Compound	Space group	Case	Method	Remark	Result	lab value
Ag₃AsS₃	C2/c	-	r2SCAN shifted to the HSE06 gap	-	refractive index at 589 nm (perpendicular to the ab plane) 2.75; refractive index at 589 nm (along a) 2.94; refractive index at 589 nm (along b) 2.98	Ag3AsS3 (proustite, R3c): refractive index 3.0877 (at 589 nm, in the basal plane, natural mineral)
lithium copper palladium chloride (LiCuPdCl₆)	P4₂nm	-	r2SCAN meta-GGA	-	formation energy -0.94 eV/atom	-
cesium calcium tantalum chloride (Cs₂CaTa₆Cl₁₈)	R3̄	-	r2SCAN meta-GGA	-	hole Frohlich coupling 5.19; hole polaron binding 125 meV; mean longitudinal polar phonon 22 meV	-
Nb-Cr-Mn compound Nb₂CrMn	P4/mmm	-	r2SCAN meta-GGA	-	states at the Fermi level 0.46 per eV per atom	-
V-Cr compound VCr₂	C2/m	-	MS-B86bl	-	density of states within about 0.2 eV of the Fermi level 0.584 states/eV per atom	-
V-Mo-Ru compound V₅MoRu₂	I4/mmm	Ru-99 Mossbauer data	r2SCAN meta-GGA	-	isomer shift against Ru metal (Ru) 0.18 mm/s; quadrupole coupling (Ru) 0.47 mm/s; field gradient Vzz (Ru) 6.08 ×10²¹ V/m²; field gradient's asymmetry (Ru) 0.02	-
V(110) deposited on Sr-terminated orthorhombic perovskite-type SrHfO₃(010)	-	-	r2SCAN+rVV10	this method failed a lab check: a work of adhesion's change between two substrates	work of separation 1.50 J/m²; work of adhesion (at most twice the metal's surface energy) 1.50 J/m²; contact angle 119 degrees	-
calcium tantalum oxide (Ca₂Ta₂O₇)	C2/m	-	HSE06 hybrid DFT	-	computed least direct gap 6.44 eV; computed band gap with spin-orbit coupling 6.24 eV; computed least direct gap with spin-orbit coupling 6.38 eV	-
GeSiO₄	I4̄	-	r2SCAN meta-GGA	-	electron effective mass 0.54 m_e	-
spinel ZnGa₂O₄	Fd3̄m	-	r2SCAN+U, scaled to measurement	-	energy of Mn²⁺'s emission from r2SCAN+U 2.48 eV	-
Mo3AlGa2Sb3	Fmm2	-2.4% biaxial strain in the (100) plane	r2SCAN meta-GGA	-	lowest optical phonon at the zone centre (negative if imaginary) 108.3 cm⁻¹	-
barium palladium copper silicide (BaPdCuSi)	R3m	-	HSE06 hybrid DFT	-	computed band gap 0.00 eV	-
neodymium magnesium silicide (NdMgSi₂)	I4₁/amd	-	r2SCAN meta-GGA	-	plasma frequency 3.11 eV; rms Fermi velocity 6.14 ×10⁵ m/s; resistivity times mean free path 33.5 ×10⁻¹⁶ Ω m²; lowest plasma frequency 2.01 eV; highest plasma frequency 3.54 eV; resistivity times mean free path along best axis 27.4 ×10⁻¹⁶ Ω m²	-
radium nickel hydride (Ra₃Ni₂H₁₂)	P3̄m1	-	r2SCAN meta-GGA	-	sizes of spin moments (with spin-orbit coupling, Ni) 0.34 μB	-
C₇H₇NO₅U(012̄) surface	P1̄	outermost layer H (out of O₂H₃), subsurface O₂H₂ (out of O₂H₃) and C	r2SCAN+rVV10	-	surface energy 0.16 J/m2	-
Co-Pd compound CoPd₃	P4/nmm	-	DFT (PBEsol)	-	volume 13.6 Å³/atom	-